Computed values

La2Th2Pu (R-3m) was studied in DFT (r2SCAN), where its highest magnetic moment on any atom equals 5.92 Bohr magnetons, its saturation magnetic polarisation Js equals 0.47 T, its absolute spin polarisation at the Fermi level equals 28 % and its magnetic energy difference ΔE = E_other − EFM (lowest-energy other order) equals 45 meV per magnetic atom.
Within DFT (r2SCAN), Ca2Pt5Si2 (P4/mmm, No. 123) is found to have a Ca 3d partial density of states at the Fermi level per eV per Ca atom of 0.14, a Pt 5d partial density of states at the Fermi level per eV per Pt atom of 0.27 and a Si 3p partial density of states at the Fermi level per eV per Si atom of 0.36.
F_O in TiSn9O20 (C2/m, No. 12) (Wyck. 4i, x/a = 0.06, y/b = 0, z/c = 0.25) was studied in r2SCAN with HSE06 band edges (remark: further charges may be stable), where its E_ZPL (hole capture, initial charge 0) equals 2.78 eV, its E_rel (h⁺ capture at q = 0) equals 0.75 eV, its mean phonon energy ħω for hole capture at q = 0 equals 75 meV, its lower bound on the electron–phonon coupling strength (Huang–Rhys S) for hole capture at defect charge 0 equals 10.1, its classical hole capture barrier (q = 0) equals 1.36 eV and its luminescence band maximum for radiative capture of a hole by the defect with charge 0 equals 2.02 eV.
The (110) surface of Li2ZnGeO4 (Pmn21) (8.2 Å film) was studied in DFT (LDA) (remark: doubtful: it includes the strain energy of another functional's geometry), where its surface formation energy equals 0.9 J m⁻².
Within HISS, Na substituting for Ag (5-fold site) in Ag6SiSO8 (I41/amd) (1 in 12) is found to have a calculated HOMO-LUMO gap of 2.015 eV.
Ta2Fe3Si (P63/mmc, No. 194) was studied in DFT (r2SCAN) (remark: metallic, and in good metals electrons carry most of the heat), where its bulk-to-shear modulus ratio equals 1.59, its longitudinal elastic wave velocity (vl) equals 5.61 km/s, its transverse elastic wave velocity vt equals 3.28 km/s, its average sound speed v_avg equals 3.64 km/s, its Debye temperature TD equals 459 K and its minimum lattice thermal conductivity equals 1.2 W/mK.
TaMn3Rh4 (P4/mmm, No. 123) was studied in DFT (r2SCAN), where its rigidity modulus equals 94.4 GPa, its Young's modulus E equals 244 GPa, its Poisson's coefficient ν equals 0.29, its density equals 10.8 g/cm^3, its hydrostatic bulk modulus equals 197 GPa and its AU equals 0.28.
Within hybrid DFT (HSE06), Co2TeO3 (C2/c, No. 15) is found to have an optical permittivity ε_opt of 6.73, a refr. index of 2.59, a Δn of 0.615, a R (below Eg) of 0.197 and a high-frequency polarizability α∞ of 13.2 Å³ per formula unit.
Within DFT (r2SCAN), Pd3Zn (Pm-3m) (+1.5% biaxial strain in the (001) plane, other dimensions held) is found to have a calculated electronic band gap of 0.0 eV.
LaAuCuGa (R3m, No. 160) was studied in DFT (r2SCAN), where its phonon resistivity ρph perpendicular to c at T = 300 K equals 45.04 μΩ-cm, its c-axis ρe-ph at 300 K equals 181.5 μΩ-cm, its e-ph coupling constant equals 1.112 and its mean free path le of conduction electrons at 300 K equals 3.144 nm.
Bi2Se3 (bismuth triselenide) (P31c, No. 159) ((10-10)-plane biaxial strain: +2%, cell clamped out of plane) was studied in DFT (r2SCAN), where its average nearest-neighbor distance equals 2.703 Å, its minimum first-shell distance around Se equals 2.676 Å and its maximum distance from Se to its first-shell neighbors equals 3.111 Å.
Ru (elemental ruthenium) was studied in PET-OMat-S (machine-learned potential), where its lowest q = 0 optical phonon frequency ν_opt (minus sign if imaginary) equals 188.6 cm-1.